Calculated properties

We ran DFT-PBEsol on YMg5Pd3Zn3 [Imm2, No. 44] and found that its conventional cell volume is 413.3 Å³ and its number of atoms in the cell is 24.